* BeO (P42/mnm), -2% uniaxial strain along [110]: HSE06+BSE exciton binding energy (lowest direct state) 0.691 eV, lowest bright exciton energy 8.571 eV, n(589 nm) with excitonic effects 1.753 [measured: unstrained BeO (hexagonal, P63mc): refractive index 1.72 (at 589 nm); unstrained BeO (wurtzite, P63mc): exciton binding energy 175 meV]
* intermetallic Sr6PdAu5 (Cmmm): r2SCAN C_abs/V of a small sphere in water (400–700 nm) 33 μm²/μm³, C_abs/V of a small sphere in water (700–1350 nm) 14 μm²/μm³
* hafnium tantalum nitride (HfTa2N2) (R-3m): r2SCAN shear modulus μ 91 GPa, Young's modulus (Y) 247 GPa
* intermetallic Sc6IrSn2 (P-62m): r2SCAN N(EF) including spin-orbit coupling 0.69 per eV per atom